orthorhombic InAsS$_{3}$ in Cmc2$_{1}$
functional: r²SCAN + spin-orbit coupling
remark: The undoped crystal's own electrons and holes change the coefficient by 10 μV/K or more up to 10¹⁸ per cm³ at 900 K, and the second set's often at heavier doping and lower temperature too. Those values hang on the gap, and on giving electrons and holes the same relaxation time. r2SCAN usually makes a gap too narrow. HSE06 gives these bands a gap of 1.48 eV
thermopower S (undoped, a direction, 600 K): -315 uV/K
thermopower S (undoped, a direction, 900 K): -222 uV/K
Seebeck coefficient along b at zero doping and T = 600 K: -984 uV/K
Seebeck coefficient along b at zero doping and T = 900 K: -664 uV/K
thermoelectric power of the undoped crystal parallel to the c axis at 600 K: 414 uV/K
thermoelectric power of the undoped crystal parallel to the c axis at 900 K: 244 uV/K

hexagonal YAgSn in P6$_{3}$mc
functional: HSE06 + spin-orbit coupling
thermopower S (undoped, a direction, 300 K): -13 uV/K
thermopower S (undoped, a direction, 600 K): -22 uV/K
thermopower S (undoped, a direction, 900 K): -28 uV/K
thermoelectric power of the undoped crystal parallel to the c axis at 300 K: -14 uV/K
thermoelectric power of the undoped crystal parallel to the c axis at 600 K: -24 uV/K
thermoelectric power of the undoped crystal parallel to the c axis at 900 K: -28 uV/K